Compound; Symmetry; Method; Result
NdBi2O4Cl; P4/mmm; r2SCAN; "Nd 5d electron count per atom (filled states) 1.1; DOS-weighted average of E − E_VBM over occupied Nd 5d states -2.62 eV; Bi 6s electron count per atom (filled states) 1.7; DOS-weighted average of E − E_VBM over occupied Bi 6s states -8.18 eV; Bi 6p electron count per atom (filled states) 1.4; DOS-weighted average of E − E_VBM over occupied Bi 6p states -3.20 eV"
CdCaSrAsP; Cmc2₁; r2SCAN+rVV10; "P 3p electron count per atom (filled states) 4.9; DOS-weighted average of E − E_VBM over occupied P 3p states -1.92 eV"
CoFeS4; P2/m; r2SCAN; "Co 3d electron count per atom (filled states) 7.7; mean energy of the filled cobalt 3d states measured from the Fermi level -2.36 eV; Fe 3d electron count per atom (filled states) 6.8; mean energy of the filled iron 3d states measured from the Fermi level -2.24 eV; S 3p electron count per atom (filled states) 4.3; mean energy of the filled sulfur 3p states measured from the Fermi level -5.45 eV"
K8I4BrCl3; R-3m; r2SCAN+rVV10; "Cl 3p electron count per atom (filled states) 5.8; DOS-weighted average of E − E_VBM over occupied Cl 3p states -1.78 eV"